Computed values

Q: What does r²SCAN give for Ga4NPAs2 in Pmm2?
A: The energy difference ΔE with respect to the P-4m2 ordered configuration is -5.761 meV per atom.